{"compound": "Sn4AgAuNiCo", "space_group": "Cm", "method": "DFT-PBEsol", "volume of the unit cell [Å³]": 306.1, "number of formula units Z": 2}